Calculated properties

According to r²SCAN+U shifted to the HSE06 gap, KBaVF6 [No. 156] has a refractive index at long wavelengths of 1.54, an electronic permittivity of 2.37, a refractive index at 589 nm of 1.55, a birefringence at long wavelengths of 0.023, a birefringence at 589 nm of 0.024 and a Abbe number of 80.